Simulation summary

hexagonal close-packed nickel by DFT (r2SCAN) -> unit cell volume 21.09 Å³, number of atoms in the cell 2, volume per atom 10.55 Å³
zirconium triiodide [Pmmn, orthorhombic] by optB88-vdW -> unit cell volume (16 atoms) 607.5 Å³
In2PAs [P3m1] by PET-OMAD-S (machine-learned potential) -> unit cell volume 107.2 Å³, number of atoms in the cell 4
ScGeSe3 [R-3, rhombohedral] by r2SCAN+rVV10 -> unit cell volume (hexagonal axes) 745.2 Å³, number of atoms in the cell 30